Simulation summary

compound	space group	functional	result
Ca<sub>2</sub>Zn<sub>4</sub>SnGe<sub>3</sub>	P-4m2	r2SCAN	volume of the unit cell 201.4 Å³; number of formula units Z 1; volume per atom 20.14 Å³
CaCuF<sub>5</sub>	C2/c	r2SCAN	cell volume V (Z = 4) 385.3 Å³